* tetragonal SrAgAu₂In (space group I4̄m2): r²SCAN EFG tensor eigenvalue Vzz for Sr 4.35 ×10²¹ V/m², electric field gradient asymmetry η at the strontium nucleus 0.00, Sr NQCC (absolute value) 32.1 MHz, highest zero-field quadrupole resonance frequency of the Sr nuclei 5.35 MHz, EFG tensor eigenvalue Vzz for Ag 0.72 ×10²¹ V/m², electric field gradient asymmetry η at the silver nucleus 0.00
* orthorhombic Na₂BeS₂ (space group Ibam): r²SCAN EFG tensor eigenvalue Vzz for Na -0.63 ×10²¹ V/m², electric field gradient asymmetry η at the sodium nucleus 0.43, Na NQCC (absolute value) 1.60 MHz, highest zero-field quadrupole resonance frequency of the Na nuclei 0.823 MHz, EFG tensor eigenvalue Vzz for Be 0.006 ×10²¹ V/m², electric field gradient asymmetry η at the beryllium nucleus 0.54
* monoclinic YPd₂Au₆ (space group C2/m): r²SCAN EFG tensor eigenvalue Vzz for Y 0.97 ×10²¹ V/m², electric field gradient asymmetry η at the yttrium nucleus 0.73, EFG tensor eigenvalue Vzz for Pd -4.17 ×10²¹ V/m², electric field gradient asymmetry η at the palladium nucleus 0.36, Pd NQCC (absolute value) 66.5 MHz, highest zero-field quadrupole resonance frequency of the Pd nuclei 19.5 MHz
* orthorhombic Zr₂Br₃Cl (space group Pmn2₁): r2SCAN+rVV10 EFG tensor eigenvalue Vzz for Cl 3.31 ×10²¹ V/m², electric field gradient asymmetry η at the chlorine nucleus 0.72, Cl NQCC (absolute value) 6.53 MHz, highest zero-field quadrupole resonance frequency of the Cl nuclei 3.54 MHz